{"compound": "a-Si–C–H (64 at.% Si, 11 at.% C and 25 at.% H, mass density 2.160 g cm⁻³)", "method": "r²SCAN+rVV10", "remark": "a learned potential made the glass; the alloy has partly unmixed", "specific heat capacity in the harmonic approximation at 500 K [J/g·K]": 0.995, "specific heat capacity in the harmonic approximation at 600 K [J/g·K]": 1.04}
{"compound": "a-Ge0.25Se0.7S0.05", "method": "r²SCAN+rVV10", "remark": "a learned potential made the glass", "specific heat capacity in the harmonic approximation at 100 K [J/g·K]": 0.219, "specific heat capacity in the harmonic approximation at 150 K [J/g·K]": 0.265, "specific heat capacity in the harmonic approximation at 200 K [J/g·K]": 0.290, "specific heat capacity in the harmonic approximation at 250 K [J/g·K]": 0.303, "specific heat capacity in the harmonic approximation at 300 K [J/g·K]": 0.312, "specific heat capacity in the harmonic approximation at 400 K [J/g·K]": 0.320}
{"compound": "a-SiAlOxNy (Si:Al = 79:21, O:N = 40:60)", "method": "r²SCAN+rVV10", "remark": "a learned potential made the glass", "specific heat capacity in the harmonic approximation at 100 K [J/g·K]": 0.189, "specific heat capacity in the harmonic approximation at 150 K [J/g·K]": 0.345, "specific heat capacity in the harmonic approximation at 200 K [J/g·K]": 0.486, "specific heat capacity in the harmonic approximation at 250 K [J/g·K]": 0.609, "specific heat capacity in the harmonic approximation at 300 K [J/g·K]": 0.713, "specific heat capacity in the harmonic approximation at 400 K [J/g·K]": 0.867}
{"compound": "a-Ge0.22Se0.13S0.65", "method": "r²SCAN+rVV10", "remark": "a learned potential made the glass", "specific heat capacity in the harmonic approximation at 500 K [J/g·K]": 0.506, "specific heat capacity in the harmonic approximation at 600 K [J/g·K]": 0.513}
{"compound": "a-Zn0.55Sn0.45O1.45", "method": "r²SCAN+rVV10", "remark": "a learned potential made the glass", "specific heat capacity in the harmonic approximation at 100 K [J/g·K]": 0.190, "specific heat capacity in the harmonic approximation at 150 K [J/g·K]": 0.276, "specific heat capacity in the harmonic approximation at 200 K [J/g·K]": 0.341, "specific heat capacity in the harmonic approximation at 250 K [J/g·K]": 0.389, "specific heat capacity in the harmonic approximation at 300 K [J/g·K]": 0.423, "specific heat capacity in the harmonic approximation at 400 K [J/g·K]": 0.467}
{"compound": "a-Hf0.67Si0.27Al0.06O1.97", "method": "r²SCAN+rVV10", "remark": "a learned potential made the glass", "specific heat capacity in the harmonic approximation at 100 K [J/g·K]": 0.131, "specific heat capacity in the harmonic approximation at 150 K [J/g·K]": 0.197, "specific heat capacity in the harmonic approximation at 200 K [J/g·K]": 0.251, "specific heat capacity in the harmonic approximation at 250 K [J/g·K]": 0.293, "specific heat capacity in the harmonic approximation at 300 K [J/g·K]": 0.325, "specific heat capacity in the harmonic approximation at 400 K [J/g·K]": 0.370}
{"compound": "a-Ge0.13Se0.87", "method": "r²SCAN+rVV10", "remark": "a learned potential made the glass", "specific heat capacity in the harmonic approximation at 500 K [J/g·K]": 0.313, "specific heat capacity in the harmonic approximation at 600 K [J/g·K]": 0.315}
{"compound": "a-Zr0.67Hf0.25Si0.08O2", "method": "r²SCAN+rVV10", "remark": "a learned potential made the glass", "specific heat capacity in the harmonic approximation at 500 K [J/g·K]": 0.473, "specific heat capacity in the harmonic approximation at 600 K [J/g·K]": 0.490}
{"compound": "amorphous In58Si25Mg17 oxide", "method": "r²SCAN+rVV10", "remark": "a learned potential made the glass", "specific heat capacity in the harmonic approximation at 100 K [J/g·K]": 0.187, "specific heat capacity in the harmonic approximation at 150 K [J/g·K]": 0.280, "specific heat capacity in the harmonic approximation at 200 K [J/g·K]": 0.353, "specific heat capacity in the harmonic approximation at 250 K [J/g·K]": 0.409, "specific heat capacity in the harmonic approximation at 300 K [J/g·K]": 0.451, "specific heat capacity in the harmonic approximation at 400 K [J/g·K]": 0.507}
{"compound": "amorphous Si72C28 at 2.301 g/cm³", "method": "r²SCAN+rVV10", "remark": "a learned potential made the glass", "specific heat capacity in the harmonic approximation at 500 K [J/g·K]": 0.921, "specific heat capacity in the harmonic approximation at 600 K [J/g·K]": 0.958}